Simulation summary

crystal, symmetry, method, result
Na2LiHgF6, #1, DFT-r2SCAN, shortest Li–F distance 1.90 Å; shortest Hg–F distance 2.08 Å; shortest Na–F distance 2.20 Å
LiCa4B3N6, Im-3m, DFT-r2SCAN, shortest B–N distance 1.33 Å; shortest Li–N distance 2.21 Å; shortest Ca–N distance 2.54 Å
Mg5Ag6Al, #71, DFT-r2SCAN, shortest Ag–Al distance 2.75 Å; shortest Mg–Ag distance 2.81 Å
Ca2Au3ZnSn4, P-4m2, DFT-r2SCAN, shortest Au–Sn distance 2.64 Å; shortest Zn–Sn distance 2.74 Å; shortest Ca–Sn distance 3.39 Å
Pd2PtZn6, #15, DFT-r2SCAN, shortest Pd–Zn distance 2.60 Å; shortest Pt–Zn distance 2.60 Å
BaLaAg10, #47, DFT-r2SCAN, smallest silver–silver separation d_min 2.80 Å; shortest La–Ag distance 3.24 Å; shortest Ba–Ag distance 3.35 Å
Sc2TiPd3, Cmmm, DFT-r2SCAN, shortest Ti–Pd distance 2.62 Å; shortest Sc–Pd distance 2.80 Å
Y4HfCo5, #123, DFT-r2SCAN, shortest Hf–Co distance 2.74 Å; shortest Y–Co distance 2.88 Å
Ca3CdS4, #123, DFT-r2SCAN, shortest Ca–S distance 2.76 Å; shortest Cd–S distance 2.76 Å
EuAuAl6, #123, DFT-r2SCAN, smallest aluminum–aluminum separation d_min 2.54 Å; shortest Au–Al distance 2.61 Å; shortest Eu–Al distance 3.30 Å
TlNpSnSe3, #11, r2SCAN+rVV10, shortest Sn–Se distance 2.73 Å; shortest Np–Se distance 2.91 Å; shortest Tl–Se distance 3.15 Å
C6H4CdN6O8Pb2, #15, r2SCAN+rVV10, shortest O–H distance 0.98 Å; shortest N–H distance 1.03 Å; shortest C–O distance 1.25 Å; shortest C–N distance 1.34 Å; shortest Cd–O distance 2.24 Å; shortest Pb–O distance 2.33 Å
BaCr5Se8, #12, DFT-r2SCAN, shortest Cr–Se distance 2.53 Å; shortest Ba–Se distance 3.40 Å
CuGaCrO4, #91, r2SCAN+U, shortest Cu–O distance 1.96 Å; shortest Cr–O distance 1.98 Å; shortest Ga–O distance 1.98 Å
Zr4AuC2Bi, #187, DFT-r2SCAN, shortest Zr–C distance 2.32 Å; shortest Zr–Au distance 2.95 Å; shortest Zr–Bi distance 3.13 Å
BiHg2I2, #2, r2SCAN+rVV10, shortest Bi–Hg distance 2.78 Å; shortest Hg–I distance 2.79 Å